Computed values

Crystal & Space group & Functional & Remark & Result \\
\hline
Ti3PdAl2 & #65 & r²SCAN & - & magnetic moment per formula unit 0.00 μB \\
Na3VO3S & R3c & r²SCAN & - & total magnetic moment 0.00 μB per formula unit \\
BiGeSe4 & #60 & r2SCAN+rVV10 & - & net moment 0.00 μB/formula unit \\
VSSe & #164 & PBE+D3(BJ) & another spin order may be lower & total magnetic moment 0.85 μB/formula unit \\
Ca2SiO4 & #57 & r²SCAN & - & magnetic moment 0.00 μB per formula unit \\
Rb2CuCoCl6 & I4/mmm & r2SCAN+rVV10 & - & net moment per formula unit 0.00 μB \\
Sc7Ru2Te2 & Imm2 & r²SCAN & the magnetic order is undecided & net moment m per formula unit 1.38 μ_B \\
IrClBr3 & Cc & r2SCAN+D3(BJ) & other calculations of this phase find no net moment & total spin moment per formula unit 0.98 μB \\
Gd2RuPd & P4/mmm & r²SCAN & - & magnetic moment 14.09 μB/formula unit \\
Y2MgAl4TiO12 & #6 & r²SCAN & - & total magnetic moment 0.00 μB per formula unit \\
BaCu4Se3 & P4/mmm & r²SCAN & - & total spin moment per formula unit 0.00 μB \\
Hf6CO & #163 & r²SCAN & - & total spin moment 0.00 μB/formula unit \\
Al2BiAs & #122 & r²SCAN & - & magnetic moment 0.00 μB/formula unit \\
SrMnZnAs2 & #164 & r2SCAN+rVV10 & - & total spin moment 0.00 μB per formula unit \\
Cu3Co4O12 & #204 & GGA-PBE & - & net moment m per formula unit 5.82 μ_B \\
CsCrTe2 & #160 & GGA-PBEsol & other calculations of this phase find no net moment & magnetic moment 3.0 μB per formula unit \\
spinel CoFe2O4 & - & HSE & - & total magnetic moment 13.00 μB per formula unit \\
GdMg4Rh5 & P4/m & r²SCAN & - & total spin moment 7.1 μB/formula unit \\
Cs12Ag6BiTa5Te24 & F222 & r2SCAN+rVV10 & - & total magnetic moment 0.00 μB per formula unit \\
KAgTe & #194 & HSEsol & - & magnetic moment per formula unit 0.00 μB \\
Fe5Ir3 & #123 & r²SCAN & - & net moment m per formula unit 18.57 μ_B \\
In2V2O7 & #12 & r2SCANh & - & net moment per formula unit 2.00 μB \\
Pt5Ga3 & Pbam & GGA-PBE & - & net magnetic moment 0.00 μB per formula unit \\
Cu5NiO4 & Pmn21 & r²SCAN & another spin order may be lower & total magnetic moment per formula unit 3.0 μB \\